First-principles data

| formula | space group | theory | remark | magnetic moment per formula unit [μB] |
|---|---|---|---|---|
| trigonal AuF6Ru | P-31c, trigonal | r2SCANh | another spin order may be lower | 3.00 |
| Be3N2 | Pn-3m | r²SCAN | - | 0.00 |
| monoclinic O5SiSrZr | C2/c, monoclinic | r2SCAN+rVV10 | - | 0.00 |
| tetragonal Ni2ThZn9 | I4_1/amd, tetragonal | r²SCAN | - | 0.00 |
| orthorhombic potassium niobate (KNbO3) | Amm2, orthorhombic | r²SCAN | - | 0.00 |
| rhombohedral dicalcium silicate (Ca2SiO4) | R-3, rhombohedral | r²SCAN | - | 0.00 |
| cubic BRu2V | Fm-3m, cubic | r²SCAN | - | 0.00 |
| hexagonal N3TaWZn | P6_3mc, hexagonal | r2SCAN+rVV10 | - | 0.00 |
| tetragonal AlZn2Zr2 | I4/mmm, tetragonal | r²SCAN | - | 0.00 |
| cubic Co3NSe | Fd-3m, cubic | GGA-PBEsol | - | 0.00 |
| rhombohedral Sb2Sn2Sr | R-3m, rhombohedral | r2SCAN+rVV10 | - | 0.00 |
| tetragonal AsSc5Se4 | I4/m, tetragonal | r²SCAN | - | 0.00 |